Computed values

| compound | symmetry | theory | cell volume (hexagonal axes) [Å³] | number of formula units Z | volume per atom [Å³] |
|---|---|---|---|---|---|
| rhombohedral Y$_2$PdZnO$_6$ | #148 | r2SCAN | 348.9 | 3 | 11.63 |